DFT results

I-43m Li3NbO4(100) on Fm-3m CaS(100) by r2SCAN+rVV10 => ideal work of separation 0.57 J/m^2, shortest distance across the interface 2.48 Å, interface dipole (ID) -0.35 eV
monoclinic MnSnBr4 (C2/m) by HSE06 => calculated E_g (1L) 3.27 eV
monoclinic RbTaOCl4 (C2) by r2SCAN+rVV10 => cohesive energy E_c including the spin-orbit interaction 4.57 eV per atom
rhombohedral Ti4CN3 (R-3m) by LDA => spin-fluctuation repulsion μ_s 0.09
triclinic Fe3CrV2(PO4)6 (P1) by r2SCAN+U => DOS effective mass m_d* of the conduction band 16 m_0, CB effective density of states at room temperature 1.6e+21 cm⁻³, energy separation to the next conduction band of the same spin 0.90 eV, opposite-spin CB edge relative to the overall CB minimum 0.11 eV, valence-band hole effective mass 19 m_0, m*_DOS,h 7.7 m_0
monoclinic ordered K1.5Na0.5ThO3 (C2/c), interstitial oxygen, growth conditions most conducive to defect formation by r2SCAN with HSE06 band edges (remark: further charges may be stable) => E_form at the VBM (q = 0) 1.28 eV, E_form at the VBM (q = -1) 4.75 eV, E_form at the VBM (q = -2) 7.49 eV
rhombohedral ordered In0.75Al0.25P0.375As0.625 (R3m) by PET-OMat-S (machine-learned potential) (remark: without LO-TO splitting) => highest optical phonon frequency at Γ 412 cm^-1
orthorhombic InSbS3 (Pnma), hydrogen interstitial by HSE06 => (1+/1-) charge transition level above the VBM 1.91 eV, (1+/1-) charge transition level below the CBM 0.24 eV
C20H14N4O4 (P-1) by r2SCAN+rVV10 => CBM effective mass 2.90 m_0
LiScGeO4 (Pnma) by r2SCAN+rVV10 => CBM effective mass 0.64 m_0
triclinic Sr2Ca6Mn8O21 (P1) by r2SCAN+U => Mn 3d orbital occupancy per atom 4.9, occupied Mn 3d band center relative to the Fermi level -4.37 eV, O 2p orbital occupancy per atom 5.2, occupied O 2p band center relative to the Fermi level -3.51 eV
tetragonal AcRePO (P4/nmm) by r2SCAN => minimum rhenium–phosphorus bond distance d_min 2.41 Å, minimum actinium–oxygen bond distance d_min 2.43 Å
rhombohedral Hf3TaFe8 (R3m) by r2SCAN => magnitude of the Hf spin magnetic moment with spin-orbit coupling 0.51 μB, magnitude of the Ta spin magnetic moment with spin-orbit coupling 0.69 μB, magnitude of the Fe spin magnetic moment with spin-orbit coupling 2.42 μB, net spin magnetisation including spin-orbit coupling 14.79 μB per formula unit
hexagonal BaZrSe3 (P63/mmc), neutral Se vacancy, Se-rich by r2SCAN+rVV10 (remark: Another defect let the crystal relax to a form that is 21 meV per atom lower, so the crystal is unstable at 0 K, and these numbers are for the undistorted form) => formation energy without structural relaxation 2.89 eV
trigonal Ba6Rh2Pt (P-31m) by r2SCAN => mean Ba Bader volume 38.9 Å^3, mean Rh Bader volume 43.2 Å^3, mean Pt Bader volume 47.6 Å^3
2H-tungsten disulphide (P6_3/mmc), complex of rhenium incorporated on the tungsten sublattice and a tungsten vacancy by HSE06 (remark: Re_W–v_W(-3) may not be converged; the donor level of Re_W is probably too deep; v_W(-3) may not be converged) => binding energy of the complex (energy cost of separating the pair) for Re_W[0] + V_W[3-] ⇌ (Re_W-V_W)[3-] 1.31 eV
hexagonal CaPd2Ga3 (P6/mmm) by r2SCAN => R(450 nm) 39 %, R(550 nm) 55 %, R(633 nm) 64 %, R(650 nm) 65 %
monoclinic Y4SiPS2 (P2/m) by r2SCAN => compression modulus 84 GPa
cubic Mg2C (dimagnesium carbide) (Fm-3m), (001) in-plane biaxial strain of -1.5% by PBEsol => average volume per atom 12.9 Å³/atom
orthorhombic InTa2Te4 (Imm2) by r2SCAN+rVV10 => plasma frequency 1.82 eV, root-mean-square Fermi velocity 2.80 ×10⁵ m/s, bulk resistivity × electron mean free path 43.3 ×10⁻¹⁶ Ω m², min. plasma freq. 0.60 eV, maximum Drude plasma frequency 2.45 eV, resistivity scaling figure of merit ρλ for the best axis 24.1 ×10⁻¹⁶ Ω m²
orthorhombic La5RuGe2 (Pbam) by r2SCAN => volume-normalised absorption cross-section of a small spherical particle in water over 400–700 nm 14 μm²/μm³, volume-normalised absorption cross-section of a small spherical particle in water over 700–1350 nm 5.2 μm²/μm³
SrPdNiGa5 (Imm2) by PBEsol => average DOS within approximately ±0.2 eV of the Fermi level 0.296 states/eV per atom
Sc3ZrC2Te2 (P3m1) by r2SCAN => 11 component of the elastic stiffness tensor in Voigt notation 202 GPa, 12 component of the elastic stiffness tensor in Voigt notation 59.0 GPa, 13 component of the elastic stiffness tensor in Voigt notation 73.4 GPa, 33 component of the elastic stiffness tensor in Voigt notation 212 GPa, 44 component of the elastic stiffness tensor in Voigt notation 82.8 GPa, 14 component of the elastic stiffness tensor in Voigt notation -1.8 GPa
rhombohedral Na2TlScBr6 (R3) by r2SCAN+rVV10 => calculated band gap 3.14 eV
monoclinic ordered WS1.5Te0.5 (P2/m) by MACE-MPA-0+D3(BJ) (machine-learned potential) => compression modulus 69 GPa
trigonal ErSiS (P3m1) by r2SCAN, from the optical spectrum => Drude plasma energy ħω_p 2.99 eV
tetragonal LaRh2P2 (P4/nmm) by r2SCAN => high-energy cut-off of the phonon spectrum 48 meV
tetragonal Sr2NiPd4Ga3 (P-4m2) by r2SCAN => R(450 nm) 52 %, R(550 nm) 60 %, R(633 nm) 66 %, R(650 nm) 67 %
Sr2PdZn3Sn4 (P-4m2), 119Sn Mössbauer spectrum by r2SCAN => site-averaged isomer shift δ_IS (CaSnO3 or SnO2 reference) 2.04 mm/s
Nb2Rh2SnGe (Pm) by r2SCAN => energy above hull (E_hull) 20 meV/atom, E_coh 5.75 eV per atom, density 8.72 g cm⁻³, ΔH_f (incl. SOC) -0.605 eV per atom
orthorhombic GaSeCl (Pnnm) by HSE06 => calculated band gap 3.72 eV
orthorhombic Sr2YAlTe5 (Cmc2_1), lithium incorporated on the strontium sublattice, on the 4a site, fractional coordinates 0, 0.12, 0.36 by r2SCAN+rVV10 with HSE06 band edges => ZPL energy for electron capture by the 0 charge state 1.60 eV, relaxation energy for electron capture in charge state 0 0.46 eV, average vibrational quantum for electron capture by a centre of charge 0 22 meV, S (Huang–Rhys, lower bound) for e⁻ capture at q = 0 21.2, classical barrier for nonradiative electron capture in the 0 charge state 0.71 eV, E_em (radiative e⁻ capture, initial charge 0) 1.14 eV